Computed values

We ran r2SCAN on Sm2Zn6Ge3 (space group P-62m, no. 189) and found that its unscreened plasma energy of free electrons is 1.99 eV, its least unscreened plasma energy over polarisations is 1.81 eV, its lowest plasmon is 14.86 eV, its sunlight absorbed by an opaque piece is 43 %, its daylight through a 10 nm film is 10 % and its width of hyperbolic range is 0.00 eV.
When Pt12In3Al (space group P4/mmm) is calculated with r2SCAN, the unscreened plasma energy of free electrons is 4.37 eV, the least unscreened plasma energy over polarisations is 3.90 eV, the lowest plasmon is 22.81 eV, the sunlight absorbed by an opaque piece is 39 %, the daylight through a 10 nm film is 11 % and the width of hyperbolic range is 0.00 eV.
When B2 MgAg (space group Pm-3m, no. 221) is calculated with r2SCAN, the unscreened plasma energy of free electrons is 8.62 eV, the lowest plasmon is 8.05 eV, the plasmonic quality −ε1/ε2 at 633 nm is 0.47, the sunlight absorbed by an opaque piece is 18 %, the daylight through a 10 nm film is 19 % and the mean interband ε2 from 800 to 2500 nm is 10.
When ZrTiInN (space group P-3m1) is calculated with r2SCAN, the unscreened plasma energy of free electrons is 2.95 eV, the least unscreened plasma energy over polarisations is 2.17 eV, the lowest plasmon is 14.25 eV, the sunlight absorbed by an opaque piece is 44 %, the daylight through a 10 nm film is 21 % and the width of hyperbolic range is 0.00 eV.
We ran r2SCAN on Zr6Cu16Al7 (space group Fm-3m, no. 225) and found that its unscreened plasma energy of free electrons is 2.06 eV, its lowest plasmon is 15.87 eV, its plasmonic quality −ε1/ε2 at 633 nm is 0.18, its sunlight absorbed by an opaque piece is 40 %, its daylight through a 10 nm film is 24 % and its mean interband ε2 from 800 to 2500 nm is 54.
When YRhBi (space group P-62m, no. 189) is calculated with r2SCAN, the unscreened plasma energy of free electrons is 2.29 eV, the least unscreened plasma energy over polarisations is 1.95 eV, the lowest plasmon is 14.22 eV, the sunlight absorbed by an opaque piece is 51 %, the daylight through a 10 nm film is 30 % and the width of hyperbolic range is 0.00 eV.
When SrCa4InAl5 (space group P-6m2, no. 187) is calculated with r2SCAN, the unscreened plasma energy of free electrons is 2.77 eV, the least unscreened plasma energy over polarisations is 2.69 eV, the lowest plasmon is 11.71 eV, the plasmonic quality −ε1/ε2 at 633 nm is 0.07, the sunlight absorbed by an opaque piece is 42 % and the daylight through a 10 nm film is 26 %.
When Sc2Fe3Sn (space group P63/mmc, no. 194) is calculated with r2SCAN, the unscreened plasma energy of free electrons is 1.39 eV, the lowest plasmon is 16.16 eV, the plasmonic quality −ε1/ε2 at 633 nm is 0.13, the sunlight absorbed by an opaque piece is 42 %, the daylight through a 10 nm film is 24 % and the width of hyperbolic range is 0.00 eV.